Simulation summary

| compound | space group | case | theory | polycrystalline longitudinal elastic wave velocity vl [km s⁻¹] | shear sound speed (polycrystalline) [km s⁻¹] | θD^el [K] |
|---|---|---|---|---|---|---|
| intermetallic Zr3Zn | Pm-3n | - | PET-OMAD-S (machine-learned potential) | 4.708 | 2.473 | 303.9 |
| TaAgCu4 | F-43m | on the lattice of TaRhCu4 | SevenNet-l3i5 (machine-learned potential) | 5.180 | 2.255 | 324.4 |
| strontium tin iridium oxide Sr2SnIrO6 | C2/m | - | r2SCAN | 5.654 | 2.617 | 375.0 |
| VMo2N3 | R32 | - | PBEsol | 8.986 | 5.198 | 813.4 |
| manganese iron nitride MnFe3N4 | P-43m | - | PET-OMat-S (machine-learned potential) | 7.200 | 2.873 | 458.1 |
| intermetallic Fe3Pd8 | C2/m | - | PBEsol | 5.167 | 2.562 | 355.8 |
| intermetallic MgCo2In | Fm-3m | - | SevenNet-l3i5 (machine-learned potential) | 4.578 | 1.960 | 270.1 |
| Al3 As4 In2 N1 | Imm2 | - | MACE-MPA-0 (machine-learned potential) | 4.841 | 2.461 | 291.3 |
| Cd2 In1 Na1 S3 Se1 | Cm | - | PBEsol | 3.832 | 1.719 | 194.1 |